Calculated properties

PBEsol predicts that Lu2SiS (space group R-3m) has an elastic stiffness coefficient c13 of 58.51 GPa, an elastic stiffness coefficient c33 of 142.7 GPa, an elastic stiffness coefficient c44 of 79.63 GPa, a Poisson's ratio (Hill) of 0.274, an isotropic aggregate V_P of 4.075 km s⁻¹ and a v_t (polycrystal) of 2.272 km s⁻¹.